{"compound": "AuCu₇", "space_group": "No. 225", "method": "OFR2", "energy of formation [eV per atom]": 0.00}
{"compound": "In₅GaAs₄Sb₂", "space_group": "No. 21", "method": "r2SCAN+rVV10", "energy of formation [eV per atom]": -0.28}